DFT results

Calculations on the (110) surface plane of Ra4NaB3N6 (space group Im-3m) with r²SCAN (remark: may be polar) yield a surface formation energy of 0.87 J/m².

Calculations on the (10-10) surface plane of AlZr5Sb3 (space group P63/mcm) (terminated by Sb over Zr) with r²SCAN yield a surface formation energy of 1.19 J/m².